DFT results

DFT-r2SCAN predicts that ordered In$_{4.5}$Ga$_{0.5}$Bi (space group P4/mmm) has an interband contribution to ε$_2$ at 0.5 eV of 208, an interband contribution to ε$_2$ at 0.75 eV of 121, an interband contribution to ε$_2$ at 1 eV of 71, an interband contribution to ε$_2$ at 1.25 eV of 47, an interband contribution to ε$_2$ at 1.5 eV of 32 and an interband contribution to ε$_2$ at 2 eV of 20. DFT-r2SCAN gives Ga$_{11}$Mg$_3$ (space group Immm) an interband contribution to ε$_2$ at 0.5 eV of 162, an interband contribution to ε$_2$ at 0.75 eV of 88, an interband contribution to ε$_2$ at 1 eV of 63, an interband contribution to ε$_2$ at 1.25 eV of 64, an interband contribution to ε$_2$ at 1.5 eV of 62 and an interband contribution to ε$_2$ at 2 eV of 36.